First-principles data

[DFT-r2SCAN] LaIr2AlB (No. 63): conventional cell volume (20 atoms) = 346.0 Å³, volume per atom = 17.30 Å³
[DFT-r2SCAN] Pb8Zr7TcO23F (No. 1): conventional cell volume (Z = 1) = 577.6 Å³
[r2SCAN+D3(BJ)] CuGaSTe (No. 160): conventional cell volume (hexagonal axes, 12 atoms) = 253.1 Å³, volume per atom = 21.09 Å³
[DFT-r2SCAN] CsCo2S2 (I4/mmm): conventional cell volume (Z = 2) = 208.0 Å³
[r2SCAN+rVV10] ScNb2Al (No. 225): conventional cell volume (16 atoms) = 295.5 Å³, volume per atom = 18.47 Å³
[DFT-r2SCAN] Sr2MgNi3Sn4 (P-4m2): conventional cell volume (Z = 1) = 221.0 Å³
[PET-OMAD-S (machine-learned potential)] rock-salt stannous telluride: conventional cell volume = 247.7 Å³, number of atoms in the cell = 8
[MACE-MPA-0 (machine-learned potential)] SrTl2 (No. 194): conventional cell volume = 193.0 Å³, number of atoms in the cell = 6, volume per atom = 32.16 Å³
[DFT-PBEsol] MgSc4Co5 (No. 123): conventional cell volume (10 atoms) = 142.6 Å³
[DFT (LDA)] rhombohedral tetraaluminium tricarbide (No. 166): conventional cell volume (hexagonal axes, Z = 3) = 232.1 Å³
[DFT-r2SCAN] CaCoGa6 (No. 123): conventional cell volume (Z = 1) = 140.6 Å³, volume per atom = 17.57 Å³
[DFT-r2SCAN] SrB4N5H (No. 14): conventional cell volume (44 atoms) = 513.0 Å³
[DFT (LDA)] Ba4Ca5Se3Te6 (C2): conventional cell volume = 1173 Å³, number of atoms in the cell = 36
[DFT-r2SCAN] Rb2SiO3 (Cmce): conventional cell volume = 855.8 Å³, number of atoms in the cell = 48
[DFT-r2SCAN] Rb2TiAs2O8 (No. 62): conventional cell volume (52 atoms) = 959.4 Å³
[DFT-HSE06] CuIn4MnSe8 (No. 160): conventional cell volume (hexagonal axes) = 1044 Å³, number of formula units Z = 3
[optB88-vdW] V2AsP (No. 38): conventional cell volume = 351.1 Å³, number of atoms in the cell = 24
[DFT-r2SCAN] AlB3Sb4 (No. 215): conventional cell volume (8 atoms) = 167.8 Å³, volume per atom = 20.98 Å³
[DFT-r2SCAN] In4N2AsSb (No. 115): conventional cell volume (8 atoms) = 181.3 Å³, volume per atom = 22.66 Å³
[r2SCAN+rVV10] Li2MgSnS4 (No. 7): conventional cell volume = 352.3 Å³, number of atoms in the cell = 16
[DFT-r2SCAN] Na4Ti4SnO12 (No. 143): conventional cell volume = 240.2 Å³, number of formula units Z = 1
[r2SCAN+SOC] AuCuIn4 (No. 123): conventional cell volume = 132.8 Å³, number of formula units Z = 1
[r2SCAN+D4] gamma-indium(II) selenide: conventional cell volume (hexagonal axes, Z = 6) = 357.7 Å³, volume per atom = 29.81 Å³
[MACE-MPA-0 (machine-learned potential)] Mg3AlGaS6 (R3m): conventional cell volume (hexagonal axes, Z = 3) = 711.4 Å³, volume per atom = 21.56 Å³